Computed values

Within r2SCAN meta-GGA, Pd4Zn8In (Pmm2) is found to have an unscreened free-carrier plasma energy ħω_p of 5.99 eV, a minimum unscreened plasma energy over polarizations of 4.78 eV, an energy of the lowest plasmon mode of 12.29 eV, a localised surface plasmon Q factor (−ε_1/ε_2) for 633 nm light of 0.99, a solar absorptivity of the opaque material of 27 % and a visible light transmission (VLT) through a 10 nm film of 31 %.

AgSeTe (R3m, no. 160) was studied in r²SCAN+rVV10, where its unscreened free-carrier plasma energy ħω_p equals 4.57 eV, its energy of the lowest plasmon mode equals 15.08 eV, its solar absorptivity of the opaque material equals 51 %, its width of the photon-energy range with hyperbolic dispersion equals 0.00 eV and its interband ε_2 averaged over 800–2500 nm equals 8.2.